First-principles data

Calculations on CaGd4O7 (P-1) with r2SCAN yield a VB effective density of states at 300 K of 2.6e+20 cm⁻³, a splitting between the top valence band and the next same-spin band of 0.01 eV and a separation of the valence-band edges of the two spin channels of 0.06 eV.